First-principles data

1. Sr4Ga3Ge (space group Pmm2): r2SCAN+rVV10 volume of the conventional unit cell 241.0 Å³, number of formula units Z 1
2. Cd2N2Zn (space group No. 139): SevenNet-l3i5 (machine-learned potential) unit-cell volume 152.6 Å³, number of formula units Z 2
3. Cl7Mn2Rb3 (space group No. 139): r2SCAN+U+rVV10 cell volume V (24 atoms) 659.0 Å³
4. tetragonal dimanganese antimonide (space group No. 129): r2SCAN cell volume (Z = 2) 113.0 Å³, volume per atom 18.84 Å³
5. As3B3GaSb (space group No. 8): r2SCAN cell volume V 271.1 Å³, number of formula units Z 2
6. NpO4Ta (space group No. 13): r2SCAN+U cell volume V (12 atoms) 160.9 Å³, volume per atom 13.41 Å³
7. In3GaO6 (space group Ia-3): r2SCAN+rVV10 unit-cell volume 972.8 Å³, number of formula units Z 8, volume per atom 12.16 Å³
8. AgNO3 (silver(I) nitrate) (space group No. 161): rev-vdW-DF2 conventional cell volume (hexagonal axes) 382.8 Å³, number of atoms in the cell 30
9. Al7NbO48Ta16 (space group No. 42): r2SCAN cell volume 3119 Å³, number of atoms in the cell 288
10. As2Li2OTi2 (space group No. 139): r2SCAN volume of the unit cell 223.0 Å³, number of formula units Z 2
11. Cl2Mg2NiO6Se2 (space group No. 12): r2SCAN+U volume of the unit cell 385.3 Å³, number of formula units Z 2, volume per atom 14.82 Å³
12. NbSeTi (space group No. 129): r2SCAN+D3(BJ) volume of the conventional unit cell 109.7 Å³, number of atoms in the cell 6
13. MgCd2ZnO4 (space group P3m1): revPBE+U unit cell volume 117.5 Å³, number of atoms in the cell 8, volume per atom 14.69 Å³
14. CoRh3Se8 (space group No. 166): r2SCAN+rVV10 conventional cell volume (hexagonal axes) 723.7 Å³, number of atoms in the cell 36
15. AlC3Ta4 MAX phase: rev-vdW-DF2 cell volume V (Z = 2) 203.7 Å³
16. HMnRh2 (space group No. 119): r2SCAN volume of the unit cell (8 atoms) 89.36 Å³